Simulation summary

Q: What does DFT-r2SCAN give for tetragonal BaMg₄Si₃ [P4/mmm]?
A: The stiffness coefficient c11 is 120 GPa, the stiffness coefficient c12 is 21.9 GPa, the stiffness coefficient c13 is 26.4 GPa, the stiffness coefficient c33 is 109 GPa, the stiffness coefficient c44 is 51.2 GPa and the stiffness coefficient c66 is 46.2 GPa.